[r²SCAN+D4] MgLuCu2 (space group P4/mmm): DOS within ~0.2 eV of EF = 0.459 states/eV per atom, mean carrier speed at the Fermi energy = 6.707 10⁵ m/s, structural energy difference relative to the Fm-3m form = 40.99 meV atom⁻¹
[AM05] ZrNiCuSi2 (space group I-4m2): DOS within ~0.2 eV of EF = 0.278 states/eV per atom
[LDA (VWN)] Nb2Mn (space group P-3m1): DOS within ~0.2 eV of EF = 0.768 states/eV per atom
[vdW-DF-C09] β-Ti3Au: DOS within ~0.2 eV of EF = 0.962 states/eV per atom
[WC] Ni2PdAl (space group P4/mmm): DOS within ~0.2 eV of EF = 0.933 states/eV per atom, mean carrier speed at the Fermi energy = 2.566 10⁵ m/s, spin polarization near the Fermi level = -35.08 %, max. atomic spin moment ms = 0.263 μ_B
[DFT (LDA)] Ba3CaN2O (space group P4/mmm): DOS within ~0.2 eV of EF = 0.738 states/eV per atom
[DFT-HSE06] ThOsSi3(100) surface (space group I4mm), 6.3 Å film: DOS within ~0.2 eV of EF = 0.247 states/eV per atom
[SCAN] HfAuAg4 (space group F-43m): DOS within ~0.2 eV of EF = 0.509 states/eV per atom
[DFT-r2SCAN] FeAu (space group Pm-3m) (remark: not the ground state; doubtful): DOS within ~0.2 eV of EF = 0.821 states/eV per atom, mean carrier speed at the Fermi energy = 4.608 10⁵ m/s, spin polarization near the Fermi level = -69.12 %, structural energy difference relative to the P4/mmm form = 94.07 meV atom⁻¹
[DFT-PBEsol] Mn7Ni3 (space group C2/m) (remark: not the ground state; doubtful): DOS within ~0.2 eV of EF = 0.967 states/eV per atom, spin polarization near the Fermi level = 20.85 %, max. atomic spin moment ms = 1.696 μ_B
[TM] Na2FeRuSe6 (space group R-3): DOS within ~0.2 eV of EF = 0.695 states/eV per atom, spin polarization near the Fermi level = 10.70 %, max. atomic spin moment ms = 2.109 μ_B
[rev-vdW-DF2] Au5Zn4Ge (space group P4/mmm), at 8 GPa: DOS within ~0.2 eV of EF = 0.223 states/eV per atom
[DFT-PBEsol] CrPd2Au6 (space group C2/m): DOS within ~0.2 eV of EF = 0.496 states/eV per atom, spin polarization near the Fermi level = 30.48 %, max. atomic spin moment ms = 3.355 μ_B
[DFT (LDA)] ZrMoSi2 (space group P21/m), on the lattice of ZrTiSi2: DOS within ~0.2 eV of EF = 0.723 states/eV per atom
[sX-LDA] L12 TaRh3 (space group Pm-3m): DOS within ~0.2 eV of EF = 0.372 states/eV per atom, mean carrier speed at the Fermi energy = 7.466 10⁵ m/s
[rMS-RPBEl] FeZn2Al6 (space group P-62m), +0.5% biaxial strain in the (0001) plane: DOS within ~0.2 eV of EF = 0.398 states/eV per atom
[DFT-r2SCAN] WCo5 (space group P-62m): DOS within ~0.2 eV of EF = 0.958 states/eV per atom, spin polarization near the Fermi level = -39.33 %, max. atomic spin moment ms = 1.550 μ_B
[DFT-PBEsol] HfNbSi2C4 (space group P3m1): DOS within ~0.2 eV of EF = 0.380 states/eV per atom
[HSE12s+SOC] AlGeSb (space group P-3m1), on the lattice of GaGeSb: DOS within ~0.2 eV of EF = 0.036 states/eV per atom
[r²SCAN+SOC] Y2HfAs3 (space group P-3m1): DOS within ~0.2 eV of EF = 0.266 states/eV per atom
[DFT-PBEsol] TiRuIrPt (space group Pmmm): DOS within ~0.2 eV of EF = 0.777 states/eV per atom, mean carrier speed at the Fermi energy = 4.412 10⁵ m/s, Voigt–Reuss–Hill shear modulus = 172.2 GPa, aggregate Young's modulus Y (VRH) = 432.2 GPa, Drude plasma energy ħω_p averaged over directions = 5.859 eV, product of resistivity and electron mean free path, averaged over directions = 7.414 10⁻¹⁶ Ω m²
[HSE03] PtPdSi4 (space group R-3m): DOS within ~0.2 eV of EF = 0.275 states/eV per atom
[DFT-HSE06] Mg4AuCu2Al (space group C2/m), +1.5% shear strain between [100] and [010]: DOS within ~0.2 eV of EF = 0.214 states/eV per atom
[DFT-r2SCAN] La2AlSi (space group Amm2), -1.5% biaxial strain in the (010) plane: DOS within ~0.2 eV of EF = 0.681 states/eV per atom, energy relative to the unstrained structure = 4.083 meV atom⁻¹, half-trace of the in-plane stress tensor (compression negative) = -1.609 GPa
[r²SCAN+rVV10] Ag4Cu3Al (space group I4/mmm): DOS within ~0.2 eV of EF = 0.285 states/eV per atom
[vdW-DF3-opt1] V8Zn (space group I4/mmm): DOS within ~0.2 eV of EF = 1.204 states/eV per atom
[r²SCAN+SOC] CaPd2Au4 (space group I4/mmm): DOS within ~0.2 eV of EF = 0.336 states/eV per atom
[DFT-PBEsol] La2AuAg3 (space group Pmm2), at 3 GPa: DOS within ~0.2 eV of EF = 0.878 states/eV per atom
[DFT (LDA)] Ga2AlAs3 (space group P-3m1): DOS within ~0.2 eV of EF = 0.488 states/eV per atom
[PBEsol+SOC] inverse Heusler Mn2RuSn (space group F-43m): DOS within ~0.2 eV of EF = 1.082 states/eV per atom, max. atomic spin moment ms = 3.402 μ_B, maximum magnitude of the site-projected orbital moment = 0.034 μ_B
[DFT-HSE06] ZrIrCuAl(110) surface (space group F-43m), 6.6 Å film: DOS within ~0.2 eV of EF = 0.408 states/eV per atom
[HSE06+D3(BJ)] SeTe (space group C2/m), -1% biaxial strain in the (001) plane: DOS within ~0.2 eV of EF = 0.209 states/eV per atom, mean carrier speed at the Fermi energy = 9.481 10⁵ m/s